According to DFT-PBEsol, AgZnInS3 (P1) (remark: doubtful: it relaxed to a cell whose proportions differ from the given one's by over 8%) has a cell volume V of 133.1 Å³, a number of atoms in the cell of 6 and a volume per atom of 22.18 Å³.